## ScBN2 [C2/m, #12]
PBE results
conventional cell volume: 150.3 Å³
number of atoms in the cell: 16